{"compound": "TaNi2YO6", "space_group": "R3, No. 146", "system": "with the lattice vectors of ScNi2TaO6", "method": "PBEsol+DMFT", "largest persistent d-electron local moment in the paramagnet [Bohr magnetons]": 1.853, "largest instantaneous d-electron local moment [Bohr magnetons]": 1.901}
{"compound": "BiAuPd", "space_group": "I4mm, No. 107", "method": "r2SCAN", "DOS(EF) [per eV per atom]": 0.36}
{"compound": "CaRh2P2", "space_group": "I4/mmm", "method": "r2SCAN", "formation enthalpy [eV atom⁻¹]": -1.07}
{"compound": "PdCu5Al6", "space_group": "Cmmm", "method": "r2SCAN", "Vzz(Pd) [×10²¹ V/m²]": 0.86, "EFG asymmetry (Pd)": 0.40, "Pd quadrupolar coupling magnitude [MHz]": 13.7, "highest-frequency Pd NQR line [MHz]": 4.00}
{"compound": "ZnCu2Pd6", "space_group": "C2/m, No. 12", "method": "r2SCAN", "ε″ (interband, 0.5 eV)": 122, "ε″ (interband, 0.75 eV)": 63, "ε″ (interband, 1 eV)": 43, "ε″ (interband, 1.25 eV)": 37, "ε″ (interband, 1.5 eV)": 28, "ε″ (interband, 2 eV)": 18}
{"compound": "KIO4", "space_group": "I41/a, No. 88", "method": "BLYP", "remark": "of the electrons alone, at long wavelengths", "refractive index": 1.61, "Δn": 0.0306, "experimental value": "refractive index 1.6205 (tetragonal, at 589 nm)"}
{"compound": "In4Se5S", "space_group": "Cm", "system": "-2.4% uniaxial strain along [010]", "method": "PET-OMat-S+D3(BJ) (machine-learned potential)", "minimum optical phonon frequency ω_min at the Γ point (imaginary modes negative) [cm⁻¹]": 24.04}
{"compound": "Al2Zn9Y3", "space_group": "Immm, No. 71", "method": "r2SCAN", "NN Zn–Zn separation [Å]": 2.51, "Zn–Al nearest-neighbor distance [Å]": 2.55, "Y–Zn nearest-neighbor distance [Å]": 3.01}
{"compound": "CdBaOTe", "space_group": "P63mc, No. 186", "method": "DD-RSH-CAM with spin-orbit coupling", "offset of the lowest direct gap above the band gap calculated with DD-RSH-CAM [eV]": 0.00}
{"compound": "AlBN2", "space_group": "Pmn21, No. 31", "system": "+3% biaxial strain in (100), no Poisson relaxation", "method": "DD-RSH-CAM", "computed direct gap Eg,dir [eV]": 6.701}
{"compound": "Ti5Sc3C8", "space_group": "R-3m, No. 166", "method": "r2SCAN", "volume [Å3/atom]": 11.1}
{"compound": "interface between a-Hf0.9Si0.1O1.45N0.36 and ML WS2", "method": "r2SCAN", "remark": "a learned potential made the glass; this method failed its lab check", "density of the dielectric [g cm⁻³]": 8.621, "electronic contribution to the insulator's dielectric constant": 4.450}
{"compound": "Ca2InGaTe5", "space_group": "Cmc21", "method": "r2SCAN+rVV10", "energy separation ΔE to the next valence band [eV]": 0.00}
{"compound": "MoTi3N4", "space_group": "Pm-3m, No. 221", "method": "r2SCAN", "volume [Å3/atom]": 9.6}
{"compound": "Au(001) bonded to WO3(−101) (monoclinic tungsten trioxide type)", "method": "r2SCAN+rVV10", "remark": "this method failed a lab check: a work of adhesion's change between two substrates", "ideal work of separation (W_sep) [J m-2]": 0.47, "work of adhesion (lesser of the work of separation and twice the metal surface energy) [J m-2]": 0.47, "Young contact angle θY [°]": 131}
{"compound": "F-43m CdS(110) on Fd-3m Bi2Sn2O7(110)", "method": "r2SCAN+rVV10 with HSE06 band edges", "valence band offset (CdS relative to Bi2Sn2O7) [eV]": 0.959}
{"compound": "Fe3Sc2Si3", "space_group": "P4/nmm, No. 129", "method": "r2SCAN", "maximum on-site magnetic moment [Bohr magnetons]": 2.27, "magnetisation μ0M [T]": 0.00, "magnitude of the spin polarisation of the Fermi-level density of states [%]": 0.00, "energy by which FM order is favored over the best competing order [meV per magnetic atom]": -9}
{"compound": "Ag3Zr2", "space_group": "P4/nmm, No. 129", "system": "-1% biaxial strain parallel to (100)", "method": "HSE06", "density of states within about 0.2 eV of the Fermi energy [states/eV per atom]": 0.488, "E(ε) − E(0) [meV/atom]": 0.939, "average in-plane stress (tensile positive) [GPa]": -0.809}
{"compound": "Al3MnHf3Ge2", "space_group": "P-62m, No. 189", "method": "r2SCAN", "electron occupation of the 5d subshell per hafnium atom": 3.1, "centroid of the occupied Hf 5d PDOS (EF = 0) [eV]": -2.88, "electron occupation of the 3d subshell per manganese atom": 6.1, "centroid of the occupied Mn 3d PDOS (EF = 0) [eV]": -1.63, "electron occupation of the 3p subshell per aluminum atom": 2.2, "centroid of the occupied Al 3p PDOS (EF = 0) [eV]": -4.24}
{"compound": "Pt2Y5Ge5", "space_group": "C2/m, No. 12", "method": "r2SCAN", "formation enthalpy [eV atom⁻¹]": -1.01}
{"compound": "Ca3Cd2O4(OH)F", "space_group": "R-3m", "system": "(0001) surface", "method": "HSE06, as a correction to r2SCAN+rVV10", "surface HSE06 ionization potential [eV]": 7.70, "EA (HSE06, most stable surface) [eV]": 3.78}
{"compound": "beta-HfMo2O8", "space_group": "C2/c", "method": "Boltzmann equation in the hybrid HSE06", "off-diagonal share of the lattice thermal conductivity at 300 K in an HSE06 BTE calculation [%]": 16.39, "anisotropy factor κ_lat(max)/κ_lat(min) at T = 300 K from the BTE with the HSE06 hybrid functional": 1.56, "min. principal κL (300 K, BTE, HSE06) [W/(m K)]": 1.95, "HSE06-BTE average phonon linewidth normalized by frequency at 300 K [%]": 2.62, "average lattice thermal conductivity at 300 K (HSE06) [W/(m K)]": 2.47}
{"compound": "ZnRh2Se4", "space_group": "Fd-3m", "method": "r2SCAN", "vibrational Helmholtz energy A_vib at 50 K [meV/atom]": 33, "vibrational Helmholtz energy A_vib at 100 K [meV/atom]": 30, "vibrational Helmholtz energy A_vib at 200 K [meV/atom]": 13, "vibrational Helmholtz energy A_vib at 298 K [meV/atom]": -15, "vibrational Helmholtz energy A_vib at 600 K [meV/atom]": -142, "vibrational Helmholtz energy A_vib at 1000 K [meV/atom]": -370}
{"compound": "PdNa2Se2", "space_group": "Cmc21, No. 36", "method": "r2SCAN", "Pd–Se nearest-neighbor distance [Å]": 2.48, "Na–Se nearest-neighbor distance [Å]": 2.94}
{"compound": "NiS", "space_group": "P42/mmc", "system": "no spin", "method": "r2SCAN", "incompressibility [GPa]": 119, "experimental value": "NiS (NiAs type, P63/mmc): bulk modulus 156 GPa (diamond-anvil powder XRD)"}
{"compound": "P63/mmc Ti2AlN(0001) on Fm-3m HoAs(100)", "method": "r2SCAN+rVV10", "separation work [J m-2]": 2.59, "minimum interfacial distance [Å]": 2.56, "contact potential difference (CPD) [eV]": 0.85}
{"compound": "In2BaO4", "space_group": "P21/c, No. 14", "system": "oxygen self-interstitial (O_i)", "method": "HSE06", "remark": "further charges may be stable", "ε(0/2−) − Ev [eV]": 1.95, "Ec − ε(0/2−) [eV]": 0.83}
{"compound": "interface between a-Ga0.8Zn0.2O1.4 and InP", "method": "dielectric-dependent PBE0", "remark": "a learned potential made the glass; this method failed its lab check", "computed Eg (insulator) [eV]": 4.640}
{"compound": "SeOF2", "space_group": "P21/m, No. 11", "system": "under 1 GPa pressure", "method": "PBEsol+D3", "remark": "doubtful: it relaxed to a cell whose proportions differ from the given one's by over 8%; without LO-TO splitting", "highest Γ-point phonon frequency [cm⁻¹]": 930}
{"compound": "Al2Mg2S3Te2", "space_group": "P-3m1, No. 164", "method": "LDA (VWN)", "computed band gap Eg [eV]": 2.14}
{"compound": "CrB-type VB", "system": "for T = 600 K", "method": "r2SCAN", "remark": "metallic, and in good metals electrons carry most of the heat; by r2SCAN, their part is 73 W/(m K) at 300 K; the lattice part leaves out scattering by electrons, so may be too high", "lattice thermal conductivity κL in the a direction [W/(m K)]": 64, "κL along b [W/(m K)]": 56, "c-axis phonon thermal conductivity kph [W/(m K)]": 70}
{"compound": "AuAg3S2", "space_group": "I4132, No. 214", "method": "r2SCAN", "Ag RMS displacement per axis at 298 K [Å]": 0.159, "Au RMS displacement per axis at 298 K [Å]": 0.139, "S RMS displacement per axis at 298 K [Å]": 0.140}